We ran DFT (PBE) on Na2AuH3 (R-3m) and found that its magnetic moment is 0.00 μB/formula unit.
We ran DFT (r2SCAN) on Mn2ZnN (Cmcm, orthorhombic) and found that its net magnetic moment is 0.00 μB per formula unit.
When CrPd5Ag4 (R-3m, rhombohedral) is calculated with DFT (r2SCAN), the magnetic moment is 0.00 μB/formula unit.
When Sr24Hf5SnO36 (P-3) is calculated with r2SCAN0, the magnetic moment per formula unit is 0.00 μB.
We ran HSE06+D3 on LiZnSb (P63mc, hexagonal) and found that its magnetic moment is 0.00 μB per formula unit.
When CrNbO4 (I-4m2, tetragonal) is calculated with vdW-DF-C09, the net magnetic moment is 2.94 μB/formula unit.
When CsCuGeSe3 (P4cc) is calculated with hybrid DFT (HSE06), the magnetic moment is 0.00 μB per formula unit.
We ran DFT-LDA on V2Se5 (P21/m, monoclinic) (remark: another spin order may be lower) and found that its total magnetic moment per formula unit is 1.18 μB.
We ran BEEF-vdW on Ca2MgCo2 (Immm) (remark: another spin order may be lower) and found that its magnetic moment is 1.54 μB per formula unit.
When K2TcI4Br2 (C2/m, monoclinic) is calculated with r2SCAN+rVV10, the total spin moment per formula unit is 0.00 μB.
When ScGaO3 (P-3c1, trigonal) is calculated with PBE0, the net magnetic moment is 0.00 μB/formula unit.
When LaScBr3Cl3 (R3) is calculated with DFT (PBE), the net magnetic moment is 0.00 μB/formula unit.